Computed values

Pb<sub>2</sub>MgSSe<sub>2</sub> (Imm2, orthorhombic) was studied in GGA-PBEsol, where its lowest zone-center optical phonon frequency (negative if imaginary) equals 40.85 cm-1.